Compound, Space group, Method, Overall single-axis fraction of the VBM spin texture (HSE06) [%], Valley splitting at the valence band maximum (HSE06) [meV]
NaTlPtSe2, "Cmc2_1, No. 36", HSE06 with spin-orbit coupling, 92, 0.000